MnRu3Co2 in Amm2
functional: PBEsol+DMFT
Sommerfeld coefficient γ: 23.640 mJ/(mol K²)

Mn2NiN in P63/mmc
functional: r2SCAN
energy above the convex hull: 127 meV per atom
E_coh: 4.30 eV/atom
DOS(EF): 0.49 per eV per atom
bare Sommerfeld coefficient: 4.64 mJ/(mol K²)
ρ: 7.01 g/cm3

HfAl4C4 in P-3m1
functional: r2SCAN
isochoric molar heat capacity at 50 K: 12.6 J/(mol K)
isochoric molar heat capacity at 100 K: 46.8 J/(mol K)
isochoric molar heat capacity at 200 K: 110.7 J/(mol K)
isochoric molar heat capacity at 298 K: 152.1 J/(mol K)
isochoric molar heat capacity at 600 K: 200.7 J/(mol K)
isochoric molar heat capacity at 1000 K: 215.1 J/(mol K)

scheelite calcium chromate (CaCrO4)
functional: r2SCAN
isochoric molar heat capacity at 50 K: 16.2 J/(mol K)
isochoric molar heat capacity at 100 K: 49.8 J/(mol K)
isochoric molar heat capacity at 200 K: 88.8 J/(mol K)
isochoric molar heat capacity at 298 K: 109.2 J/(mol K)
isochoric molar heat capacity at 600 K: 135.0 J/(mol K)
isochoric molar heat capacity at 1000 K: 144.0 J/(mol K)

Ti2C (dititanium carbide) in P4_2/mnm
functional: PBEsol+DMFT
Sommerfeld coefficient γ: 5.481 mJ/(mol K²)

CdAlBiTe in R3m
functional: r2SCAN
entropy at 298.15 K: 169.64 J/(mol K)

SnVMoS6 in P3m1, at 3 GPa
functional: PBEsol+DMFT
Sommerfeld coefficient γ: 23.445 mJ/(mol K²)

Ca3P4 in Fdd2
functional: r2SCAN
entropy of lattice vibrations at 50 K: 11.2 J/(mol K)
entropy of lattice vibrations at 100 K: 51.8 J/(mol K)
entropy of lattice vibrations at 200 K: 133.7 J/(mol K)
entropy of lattice vibrations at 298 K: 193.9 J/(mol K)
entropy of lattice vibrations at 600 K: 309.4 J/(mol K)
entropy of lattice vibrations at 1000 K: 397.6 J/(mol K)

NbWSe5 in P2_1/m, (100)-plane biaxial strain: +0.8%
functional: PBEsol+DMFT
Sommerfeld coefficient γ: 3.052 mJ/(mol K²)

GaC3N5 in Pmmn
functional: PET-MAD, harmonic, on a structure that the potential relaxed and DFT didn't
MLIP ratio of the top to the bottom of the first phonon gap (1 if gapless): 1.06
vibrational zero-point energy calculated with a machine learning force field: 135.0 meV per atom
vibrational entropy at 298 K from a machine-learning potential: 99.9 J/(mol K)

α-boron (B) in R-3m, pressurized to 7.5 GPa
functional: r2SCAN
lowest zone-center optical phonon frequency (negative if imaginary): 501.6 cm^-1
direction-averaged CLTE at 300 K: 2.949 ×10⁻⁶ K⁻¹
linear thermal expansivity normal to the c-axis at 300 K: 3.172 ×10⁻⁶ K⁻¹
CTE ∥ c at 300 K: 2.502 ×10⁻⁶ K⁻¹
overall Grueneisen parameter (T = 300 K): 0.875
isobaric heat capacity at 300 K: 10.39 J/(mol K)
lab value: B (phase not stated) at ambient pressure: linear thermal expansion coefficient = 5 10⁻⁶/K (273 to 373 K), linear thermal expansion coefficient = 5 10⁻⁶/K (296 K, boron fibre, density 2.4 g/cm3); B (β, R-3m) at ambient pressure: Grüneisen parameter = 1 (high-temperature limit, thermal expansion data), heat capacity = 11.1 J/(mol K) (298.15 K)

Na5Ca2N in R-3m
functional: r²SCAN, harmonic, at constant volume
r²SCAN-calculated harmonic lattice heat capacity Cv at 298 K: 188.8 J/(mol K)